Task: estimate the MACE-MPA-0 (machine-learned potential) result for Ca3GeS (space group Imma).
Answer: unit cell volume (Z = 4) 575.2 Å³

Task: estimate the PBE result for HoV9Ge4 (space group I4/mcm).
Answer: unit cell volume (Z = 4) 877.5 Å³

Q: What does PBE give for GaAlP2 (space group P-4m2)?
A: The unit cell volume is 83.46 Å³ and the number of formula units Z is 1.

Task: estimate the r2SCAN result for Bi3YO6 (space group Ia-3).
Answer: unit cell volume (Z = 8) 1321 Å³

Q: What does PET-OMat-S (machine-learned potential) give for GaAlCo6Fe4 (space group I4/mmm)?
A: The unit cell volume is 279.3 Å³ and the number of formula units Z is 2.

Task: estimate the r2SCAN result for La3CuGeO7 (space group P63).
Answer: unit cell volume (Z = 2) 337.7 Å³ and volume per atom 14.07 Å³

Q: What does HSEsol give for Cu3AsS4 (space group Pmn2_1)?
A: The unit cell volume is 284.6 Å³ and the number of formula units Z is 2.

Q: What does HISS give for Ir3Cu (space group P4/mmm)?
A: The unit cell volume (4 atoms) is 53.44 Å³ and the volume per atom is 13.36 Å³.

Task: estimate the r2SCAN result for Al3Pd2U (space group P6/mmm) (remark: not the ground state).
Answer: unit cell volume 106.2 Å³ and number of formula units Z 1

Task: estimate the r2SCAN result for Al3Mn4Cr2C3 (space group C2/c).
Answer: unit cell volume (48 atoms) 563.5 Å³

Task: estimate the HSE12+SOC result for WSi2C3 (space group P6_3mc).
Answer: unit cell volume 132.6 Å³ and number of atoms in the cell 12

Task: estimate the r2SCAN result for AlAuI4 (space group I-4).
Answer: unit cell volume (Z = 2) 478.3 Å³

Task: estimate the r2SCAN result for InMo2 (space group P-3m1).
Answer: unit cell volume (Z = 1) 51.30 Å³ and volume per atom 17.10 Å³

Q: What does r2SCAN give for VAlLiO3 (space group C2)?
A: The unit cell volume is 205.0 Å³ and the number of atoms in the cell is 24.

Task: estimate the r2SCAN result for Zr3TiN2 (space group Amm2).
Answer: unit cell volume 181.9 Å³, number of formula units Z 2 and volume per atom 15.16 Å³

Task: estimate the optB88-vdW result for MoWSe3Te (space group Pmc2_1).
Answer: unit cell volume 275.7 Å³ and number of formula units Z 2